First-principles data

## BiCoCu (F-43m)
optPBE-vdW results
formation energy: 0.60 eV/atom